{"compound": "Al3IrSc2", "space_group": "#166", "method": "DFT (r2SCAN)", "unscreened plasma energy of free electrons [eV]": 4.32, "least unscreened plasma energy over polarisations [eV]": 4.22, "lowest plasmon [eV]": 17.00, "plasmonic quality −ε1/ε2 at 633 nm": 0.20, "sunlight absorbed by an opaque piece [%]": 39, "daylight through a 10 nm film [%]": 30}